According to r²SCAN+rVV10 shifted to the HSE06 gap, C<sub>18</sub>H<sub>18</sub>Eu<sub>2</sub>N<sub>2</sub>O<sub>22</sub> (space group P-1) has a refractive index at 589 nm for light polarized at 33° to a of 1.59, an index of refraction at 589 nm for light polarized 19° from the c-axis of 1.75 and a refractive index at 589 nm in a direction 21° from the b axis of 1.81.